Simulation summary

PBEsol, with the gap widened to HSE06's gives zinc-blende GaP (space group F-43m) (carriers: holes) an ε<sub>∞</sub> (scissor-corrected to the HSE06 gap) of 9.4 and a static dielectric constant with the band gap corrected to the HSE06 value of 11.5.
PBEsol, with the gap widened to HSE06's predicts that Ga4As3P (space group P-43m) has an ε<sub>∞</sub> (scissor-corrected to the HSE06 gap) of 10.6 and a static dielectric constant with the band gap corrected to the HSE06 value of 12.6.
PBEsol, with the gap widened to HSE06's predicts that zinc-blende gallium mononitride has an ε<sub>∞</sub> (scissor-corrected to the HSE06 gap) of 5.1 and a static dielectric constant with the band gap corrected to the HSE06 value of 9.5.